Calculated properties

monoclinic ZrO2, C–H complex (C(O)–H(i))
functional: hybrid DFT (HSE06)
metastable transition level above valence band (+4/+3): 1.80 eV
metastable transition level below conduction band (+4/+3): 3.41 eV
metastable transition level above valence band (+3/+2): 2.86 eV
metastable transition level below conduction band (+3/+2): 2.35 eV
metastable transition level above valence band (+2/+1): 2.56 eV
metastable transition level below conduction band (+2/+1): 2.65 eV